Simulation summary

GaB2N3 (Imm2) by r2SCAN → volume of the unit cell 89.52 Å³, number of atoms in the cell 12, volume per atom 7.460 Å³
In4Pb (C2/m) by HSE12 → volume of the unit cell (Z = 2) 275.5 Å³, volume per atom 27.55 Å³
KDyTe2 (R-3m) by r2SCAN → volume of the unit cell (hexagonal axes) 426.4 Å³, number of atoms in the cell 12, volume per atom 35.53 Å³
KRbCr2O3 (R-3m) by CHGNet 0.3.0 (machine-learned potential) → volume of the unit cell (hexagonal axes, 21 atoms) 629.1 Å³
Cs4VTe4 (P42/nmc) by r2SCAN+rVV10 → volume of the unit cell (18 atoms) 868.7 Å³
MgCdS2 (P3m1) by r2SCAN+rVV10 → volume of the unit cell 189.7 Å³, number of atoms in the cell 8
LiRhPd2Bi2 (P3m1) by PBE → volume of the unit cell (6 atoms) 112.9 Å³
potassium thioantimonite (K3SbS3) (P213) by r2SCAN → volume of the unit cell (Z = 4) 855.1 Å³, volume per atom 30.54 Å³